Computed values

Within Eliashberg theory (on r2SCAN's linear response, with PBEsol's spin-orbit correction), Ta5B6 (tantalum boride) (space group Cmmm) is found to have a Sommerfeld coefficient γ (r2SCAN, SOC-corrected where applicable) of 8.20 mJ/(mol K²), an anisotropic Eliashberg Tc with the r2SCAN functional (incl. SOC correction, if any) of 0.2 K, an electron-phonon interaction constant λ of 0.35, an isotropic Eliashberg Tc of 0.0 K, an electron–phonon coupling constant times mean square phonon energy (r2SCAN, including any spin–orbit correction) of 680 meV² and a logarithmic average phonon frequency ω_log in r2SCAN, including any spin-orbit correction of 29.9 meV.
Within r2SCAN with the coupling to phonons, Y2Rh3In5 (space group Cmc21) is found to have a Sommerfeld coefficient γ (r2SCAN, SOC-corrected where applicable) of 18.64 mJ/(mol K²).